Simulation summary

compound; space group; method; result
FeAlH6; #148; DFT-HSE06; "volume of the conventional unit cell (hexagonal axes) 175.4 Å³; number of formula units Z 3; volume per atom 7.307 Å³"
TiNb2Ga2; #127; DFT-PBEsol; "volume of the unit cell 162.5 Å³; number of atoms in the cell 10"
wurtzite SiC; -; PET-OMAD-S (machine-learned potential); unit cell volume (4 atoms) 41.43 Å³
Ti2CrRu; #225; rSCAN; "conventional cell volume 232.9 Å³; number of atoms in the cell 16"
Cu2MgSiSeTe3; #8; SevenNet-l3i5 (machine-learned potential); "conventional cell volume 430.6 Å³; number of formula units Z 2"
Rb4ZnP2; #166; DFT-PBEsol; volume of the conventional unit cell (hexagonal axes, Z = 3) 779.8 Å³
Mn2NiPt9; #164; DFT-r2SCAN; "unit cell volume (12 atoms) 177.1 Å³; volume per atom 14.76 Å³"
MgZrN2; #156; DFT-HSE06; unit cell volume (Z = 1) 50.36 Å³